First-principles data

Ta2Ti3WRu6 (Immm)
functional: optB86b-vdW
electronic DOS in a window of about ±0.4 eV centered on the Fermi energy: 0.722 states/eV per atom

MnFe2PtCo2 (P4mm)
functional: r2SCAN meta-GGA
remark: doubtful: it relaxed to a cell whose proportions differ from the given one's by over 8%
electronic DOS in a window of about ±0.4 eV centered on the Fermi energy: 0.420 states/eV per atom
maximum atom-resolved spin moment: 3.803 Bohr magnetons

InB7P6As2 (P3m1)
functional: HSE06 hybrid DFT
electronic DOS in a window of about ±0.4 eV centered on the Fermi energy: 0.076 states/eV per atom

Cu4Al3 (R-3)
functional: DFT-LDA
electronic DOS in a window of about ±0.4 eV centered on the Fermi energy: 0.198 states/eV per atom